With r2SCAN with the coupling to phonons, we obtain for the titanium niobium carbide TiNb2C3 (P-3m1) (spin-orbit: if heavy) a r2SCAN electronic specific heat coefficient γ, including any spin-orbit correction of 7.79 mJ/(mol K²). Calculations on the Y-Bi compound YBi (Pm-3m) with rMS-RPBEl yield an atomic volume of 29.4 Å³ per atom. Calculations on a (10-10)-oriented surface of RbMgCO3F (P-62m) (terminated by O over Rb, from the bulk band edges) with HSE yield a CBM depth below vacuum of 0.65 eV. With r2SCAN+rVV10, we obtain for C16H14N2NiO5 (P-1) a conduction-band effective mass of 5.00 m0. With r2SCAN with independent particles and HSE06's gap, at long wavelengths, we obtain for Mg2Na3SbS6 (C2/m) (gap: HSE06, wavelength: 225, thickness: 500) a zero-frequency IPA refractive index n(0) of 2.28 and a long-wavelength birefringence in the independent-particle approximation of 0.112. With r²SCAN, we obtain for the scandium hafnium antimonide Sc3Hf2Sb3 (P6_3/mcm) a real part of the dielectric constant at a wavelength of 633 nm of 2.4 and an imaginary permittivity ε″ at 633 nm of 12. Calculations on Te vacancy in CuGa2AsTe2 (I-4m2) (in the growth that favours it most) with r2SCAN+rVV10 with HSE06 band edges (remark: further charges may be stable) yield a defect formation energy of the -1 charge state for E_F at the valence band edge of 3.22 eV, a defect formation energy of the -2 charge state for E_F at the valence band edge of 3.42 eV and a defect formation energy of the -3 charge state for E_F at the valence band edge of 4.84 eV. With r2SCAN with HSE06 band edges, we obtain for S vacancy in CaAgScS3 (P21/m) (site 2e at 0.69 0.25 0.96) (remark: further charges may be stable; From another starting structure this defect rearranged the whole cell, so a lower form exists, its energies are upper limits, and its levels may be wrong) a (+2/0) transition level above the valence band of 0.23 eV and a (+2/0) transition level below the conduction band of 1.32 eV. With r²SCAN, we obtain for a (010)-oriented surface of indium tungsten oxide InWO4 (Cmmm) a γ_surf of 0.85 J/m². Calculations on P on C's site in SiC (P3m1) (site 1a at 0 0 0.55, in the growth that favours it most) with r2SCAN with HSE06 band edges yield a defect formation energy of the +1 charge state for E_F at the valence band edge of -0.09 eV and a defect formation energy of the 0 charge state for E_F at the valence band edge of 2.50 eV. Calculations on the titanium sulfide Ti3S4 (C2/m) with r²SCAN yield a Ti 3d partial density of states at the Fermi level per eV per Ti atom of 1.11 and a S 3p partial density of states at the Fermi level per eV per S atom of 0.072. Calculations on the zirconium ruthenium aluminum carbide Zr6RuAlC4 (P-6m2) with r²SCAN yield an atomic volume of 15.4 Å³ per atom.